First-principles data

DFT-LDA gives Ge2 N2 O1 in Cmc2_1 a unit-cell volume (Z = 4) of 268.3 Å³.